{"compound": "Br6 C6", "space_group": "P21/c", "method": "PET-OMAD-S+D3(BJ) (machine-learned potential)", "cell volume [Å³]": 461.3, "number of formula units Z": 2}
{"compound": "N3 Ta1 Ti1", "space_group": "R3c", "method": "r2SCAN", "cell volume (hexagonal axes, 30 atoms) [Å³]": 330.3}
{"compound": "Co1 Ru1", "space_group": "P63/mmc", "method": "r2SCAN", "cell volume (Z = 2) [Å³]": 49.82}
{"compound": "N3 Na1", "space_group": "I4/mcm", "method": "r2SCAN+D3(BJ)", "cell volume [Å³]": 194.2, "number of formula units Z": 4, "volume per atom [Å³]": 12.14}
{"compound": "Co1 Fe1 Mn2", "space_group": "Pmmm", "method": "LDA", "cell volume (Z = 1) [Å³]": 41.57}
{"compound": "C1 Nb1", "space_group": "P63/mmc", "method": "PET-OMAD-S (machine-learned potential)", "cell volume (4 atoms) [Å³]": 43.79, "volume per atom [Å³]": 10.95}
{"compound": "ordered Hf0.5Ti0.5C", "space_group": "R-3m", "method": "r2SCAN", "cell volume (hexagonal axes, 12 atoms) [Å³]": 136.0}
{"compound": "Cs1 S8 Ta6", "space_group": "P-6", "method": "PBEsol", "cell volume [Å³]": 268.2, "number of atoms in the cell": 15}
{"compound": "Ga2 La1 O6 Y1", "space_group": "P3m1", "method": "MACE-MPA-0 (machine-learned potential)", "cell volume [Å³]": 126.2, "number of formula units Z": 1, "volume per atom [Å³]": 12.62}
{"compound": "BiVO4", "space_group": "Pnc2", "method": "r2SCAN", "cell volume (24 atoms) [Å³]": 310.8, "volume per atom [Å³]": 12.95}
{"compound": "ilmenite NaSbO3", "method": "MACE-MPA-0 (machine-learned potential)", "cell volume (hexagonal axes) [Å³]": 400.8, "number of formula units Z": 6, "volume per atom [Å³]": 13.36}
{"compound": "Pd1 Pt1 Si2", "space_group": "Pmn21", "method": "r2SCAN", "cell volume (Z = 2) [Å³]": 119.4, "volume per atom [Å³]": 14.92}